Calculated properties

Formula; Space group; Theory; Average Bader charge of Sc [e]; Average Bader charge of Zr [e]
Sc-Zr compound Sc4Zr5; I4/mmm, #139; r2SCAN meta-GGA; 1.03; -0.81